KAl(BO3)F in P321 / DFT-r2SCAN / unit cell volume: 190.0 Å³ / number of atoms in the cell: 14
I12 Li1 Na1 Rb2 Yb4 in C2/m, No. 12 / r2SCAN+rVV10 / conventional cell volume: 3362 Å³ / number of formula units Z: 4
K1 P1 Pb1 in Imma, No. 74 / DFT-r2SCAN / unit cell volume: 334.8 Å³ / number of formula units Z: 4
Li3 P1 Se2 Te2 in Pc, No. 7 / DFT-PBEsol / unit cell volume: 408.4 Å³ / number of formula units Z: 2